Computed values

With r2SCAN shifted to the HSE06 gap, we obtain for AmBrF (space group P4/nmm) a theoretical blueshift of the absorption onset from the bandgap of 0.25 eV, a direct absorption edge (α = 10 μm⁻¹) of 3.59 eV, a direct contribution to the absorption coefficient at 589 nm of 0.00 per μm and a photovoltaic efficiency limit of a 0.5 μm film from direct optical transitions of 8.0 %.
Calculations on HfNb2Mo (space group P4/mmm) with r2SCAN meta-GGA yield an orbital-resolved DOS at EF for Hf 5d (eV⁻¹ per Hf atom) of 1.10, an orbital-resolved DOS at EF for Nb 4d (eV⁻¹ per Nb atom) of 1.08 and an orbital-resolved DOS at EF for Mo 4d (eV⁻¹ per Mo atom) of 0.76.
Calculations on bulk Janus 3R-MoSeS with r2SCAN meta-GGA yield a powder SHG coefficient of 31.5 pm/V, a maximum SHG coefficient d for parallel pump and harmonic polarizations of 68.0 pm/V and a Miller's ratio of 0.020 pm/V.
With r2SCAN meta-GGA, we obtain for Zr2MoAg (space group P4/mmm) a shear elastic modulus of 33.5 GPa, an elastic modulus of 92.3 GPa, a Poisson's ratio ν of 0.38, a D_calc of 8.24 g/cm³, a K of 122 GPa and a universal elastic anisotropy index of 0.42.
Calculations on filled skutterudite EuRu4P12 with r2SCAN meta-GGA yield a mean atomic volume of 15.4 Å^3/atom.
Calculations on Ca6N3H2I (space group P-3m1) with r2SCAN shifted to the HSE06 gap + SOC yield a theoretical blueshift of the absorption onset from the bandgap of 0.75 eV, a direct absorption edge (α = 10 μm⁻¹) of 3.60 eV, a direct contribution to the absorption coefficient at 589 nm of 0.00 per μm and a photovoltaic efficiency limit of a 0.5 μm film from direct optical transitions of 1.9 %.
With r2SCAN+rVV10, we obtain for C7H6ClNO2 (space group P-1) an electron m* at 12° relative to the a axis of 3.4 m0, a me* at 19° from the (010) plane normal of 13 m0 and an effective electron mass at 15° to the c direction of 36 m0.
Calculations on Na3Ca3GaP4 (space group P63mc) (at 300 K) with r2SCAN meta-GGA yield a phonon thermal conductivity in the a direction inside one 100 nm grain of 1.3 W/mK, a lattice thermal conductivity along the b axis within a single 100 nm grain of 1.3 W/mK and a κL along c in a single 100 nm grain of 1.4 W/mK.
Calculations on Ba3In2As4 (space group C2/m) (temperature: 300 K) with r2SCAN+rVV10 yield a median free path of the heat carriers of 14 nm, a median speed of heat-carrying phonons of 1.4 km s⁻¹ and a κ-weighted median phonon relaxation time of 9.2 ps.
Calculations on Sc3NiPd2 (space group P4/mmm) with r2SCAN meta-GGA yield an ε2 at 0.5 eV excluding the intraband (Drude) term of 21, an ε2 at 0.75 eV excluding the intraband (Drude) term of 17, an ε2 at 1 eV excluding the intraband (Drude) term of 17, an ε2 at 1.25 eV excluding the intraband (Drude) term of 8.7, an ε2 at 1.5 eV excluding the intraband (Drude) term of 5.6 and an ε2 at 2 eV excluding the intraband (Drude) term of 6.7.
With r2SCAN meta-GGA, we obtain for GaAl4AsSb4 (space group R3m) ((0001) biaxial strain, ε = +3%) a softest optical mode frequency at q = 0 (negative if unstable) of 40.18 1/cm.
Calculations on UAu2In (space group Fm-3m) with r2SCAN meta-GGA yield an orbital-resolved DOS at EF for U 6d (eV⁻¹ per U atom) of 0.63, an orbital-resolved DOS at EF for U 5f (eV⁻¹ per U atom) of 0.95, an orbital-resolved DOS at EF for Au 5d (eV⁻¹ per Au atom) of 0.094, an orbital-resolved DOS at EF for In 5s (eV⁻¹ per In atom) of 0.020 and an orbital-resolved DOS at EF for In 5p (eV⁻¹ per In atom) of 0.35.
Calculations on CsCdPdF5 (space group Imma) with HSE06 hybrid DFT yield a theoretical Eg (direct) of 3.15 eV and a bandgap calculated with spin–orbit coupling (SOC) of 3.07 eV.
Calculations on Sr2RuGa (space group R3m) (+1.5% biaxial strain in the (0001) plane, other dimensions held) with HSE06 hybrid DFT yield a softest optical mode frequency at q = 0 (negative if unstable) of 70.23 1/cm.
With r2SCAN+rVV10, we obtain for Ba3MnS5 (space group I4/mcm) a K0 of 44 GPa.
With r2SCAN meta-GGA, we obtain for RhAgP2O8 (space group C2/m) (+2% biaxial strain in the (001) plane) a lattice constant a of 8.127 Å, a length of lattice vector b of 5.312 Å, a c of 6.832 Å, a D_calc of 4.522 g/cm³, an average distance from each atom to its closest neighbor of 1.617 Å and a shortest O–X distance (X in the first shell) of 1.505 Å.
With r2SCAN meta-GGA, we obtain for Sc4Rh2Zn (space group R-3m) a width of the energy range where the principal components of Re ε differ in sign of 0.00 eV and a mean imaginary part of the interband dielectric function from 800 to 2500 nm of 29.
With r2SCAN meta-GGA, we obtain for Rh2PdSn4 (space group R-3m) a plasma energy of 5.66 eV, an rms electron group velocity at EF of 8.12 ×10⁵ m/s, a ρλ of 12.9 ×10⁻¹⁶ Ω m², a smallest principal plasma frequency of 3.58 eV, a maximum plasma energy ħω_p of 6.45 eV and a product of resistivity and electron mean free path along the most favourable axis of 10.0 ×10⁻¹⁶ Ω m².
With DFT (PBEsol), we obtain for TaW2C2 (space group Immm) an average DOS within approximately ±0.2 eV of the Fermi level of 0.334 states/eV per atom, a G_VRH of 176.6 GPa, an E_Hill of 445.6 GPa, a Poisson's ratio (Voigt–Reuss–Hill average) of 0.262, a longitudinal sound velocity vl (polycrystalline) of 5.840 km s⁻¹ and a polycrystalline transverse sound velocity of 3.317 km s⁻¹.
Calculations on KNa2FeO3 (space group Pnma) with r2SCAN+U yield a Fe–O nearest-neighbor distance of 1.86 Å, a Na–O nearest-neighbor distance of 2.30 Å and a K–O nearest-neighbor distance of 2.72 Å.
Calculations on Ag6V2O5(AsO4)2 (space group C2/c) with r2SCAN meta-GGA yield a density-of-states mass of conduction electrons of 4.3 m0, a conduction band effective density of states Nc at 300 K of 2.3e+20 cm⁻³, a gap to the next-higher conduction band of 0.00 eV, a hole mass of 14 m0, a m*_DOS,h of 9.0 m0 and an effective valence band density of states (300 K) of 6.8e+20 cm⁻³.
With HSE06+D3, we obtain for cubic perovskite KTaO3 (remark: the highest polar mode's) an ωTO(Γ) of 553 1/cm.
Calculations on the vacancy–C complex (V_B–C_N) in cubic BN with HSE06 hybrid DFT (remark: C_N–v_B(-3) may not be converged; C_N–v_B can rearrange into a lower defect; shallow levels aren't counted) yield a most negative stable charge state of -3 e.
Calculations on Ti2PtAl3 (space group Cmmm) with EAM (force field) (remark: doubtful: it relaxed to a cell whose proportions differ from the given one's by over 8%; without LO-TO splitting) yield an ω_max(Γ) of 297 1/cm.